DFT results

According to r2SCAN+rVV10, tetragonal KCsBr2F2 in I4mm, no. 107 has a field gradient Vzz (Cs) of 6.20 ×10²¹ V/m², a field gradient's asymmetry (Cs) of 0.00, a quadrupole coupling size (Cs) of 0.514 MHz, a highest NQR line (Cs) of 0.110 MHz, a field gradient Vzz (K) of -1.11 ×10²¹ V/m² and a field gradient's asymmetry (K) of 0.00.

According to r2SCAN, tetragonal Ga4V2Zr in I4/mmm, no. 139 has a field gradient Vzz (Zr) of 7.02 ×10²¹ V/m², a field gradient's asymmetry (Zr) of 0.00, a quadrupole coupling size (Zr) of 29.9 MHz, a highest NQR line (Zr) of 8.96 MHz, a field gradient Vzz (V) of -4.17 ×10²¹ V/m² and a field gradient's asymmetry (V) of 0.00.

According to r2SCAN, tetragonal Ti2Sr3O5F4 in I4/mmm, no. 139 has a field gradient Vzz (Ti) of 2.91 ×10²¹ V/m², a field gradient's asymmetry (Ti) of 0.00, a quadrupole coupling size (Ti) of 17.4 MHz and a highest NQR line (Ti) of 3.72 MHz.

At the r2SCAN level, orthorhombic IrCr in Cmmm, no. 65 shows a field gradient Vzz (Cr) of 0.41 ×10²¹ V/m², a field gradient's asymmetry (Cr) of 0.35, a quadrupole coupling size (Cr) of 1.49 MHz and a highest NQR line (Cr) of 0.761 MHz.

At the r2SCAN level, Li2AgPO4 in I-42m shows a field gradient Vzz (P) of -0.38 ×10²¹ V/m², a field gradient's asymmetry (P) of 0.00, a field gradient Vzz (O) of 8.21 ×10²¹ V/m², a field gradient's asymmetry (O) of 0.17, a quadrupole coupling size (O) of 5.08 MHz and a highest NQR line (O) of 1.51 MHz.

According to r2SCAN+rVV10, tetragonal AgTl2LiS4 in I-4, no. 82 has a field gradient Vzz (S) of -11.1 ×10²¹ V/m², a field gradient's asymmetry (S) of 0.65, a quadrupole coupling size (S) of 18.6 MHz and a highest NQR line (S) of 9.94 MHz.

At the r2SCAN level, RhPt2B in Pmmn shows a field gradient Vzz (Rh) of -3.49 ×10²¹ V/m², a field gradient's asymmetry (Rh) of 0.41, a field gradient Vzz (B) of 0.38 ×10²¹ V/m², a field gradient's asymmetry (B) of 0.82, a quadrupole coupling size (B) of 0.377 MHz and a highest NQR line (B) of 0.208 MHz.

According to r2SCAN+rVV10, orthorhombic InSmBa2Se5 in Cmc21, no. 36 has a field gradient Vzz (In) of 9.82 ×10²¹ V/m², a field gradient's asymmetry (In) of 0.85, a quadrupole coupling size (In) of 183 MHz and a highest NQR line (In) of 28.7 MHz.

At the r2SCAN+U level, orthorhombic nickel diselenite in Pbcn, no. 60 shows a field gradient Vzz (Ni) of -1.51 ×10²¹ V/m², a field gradient's asymmetry (Ni) of 0.19, a quadrupole coupling size (Ni) of 5.91 MHz, a highest NQR line (Ni) of 2.97 MHz, a field gradient Vzz (Se) of -36.7 ×10²¹ V/m² and a field gradient's asymmetry (Se) of 0.49.

At the r2SCAN level, rhombohedral CuRh2Y4 in R-3m, no. 166 shows a field gradient Vzz (Rh) of -0.66 ×10²¹ V/m², a field gradient's asymmetry (Rh) of 0.00, a field gradient Vzz (Cu) of 0.12 ×10²¹ V/m², a field gradient's asymmetry (Cu) of 0.00, a quadrupole coupling size (Cu) of 0.643 MHz and a highest NQR line (Cu) of 0.322 MHz.

According to r2SCAN+rVV10, tetragonal K5Rb2O2Br3 in I4/mmm, no. 139 has a field gradient Vzz (Rb) of -9.44 ×10²¹ V/m², a field gradient's asymmetry (Rb) of 0.00, a quadrupole coupling size (Rb) of 30.5 MHz, a highest NQR line (Rb) of 15.2 MHz, a field gradient Vzz (O) of 0.33 ×10²¹ V/m² and a field gradient's asymmetry (O) of 0.00.

According to r2SCAN, CaPdO3 in Pnma has a field gradient Vzz (Ca) of -2.45 ×10²¹ V/m², a field gradient's asymmetry (Ca) of 0.25, a quadrupole coupling size (Ca) of 2.41 MHz and a highest NQR line (Ca) of 0.514 MHz.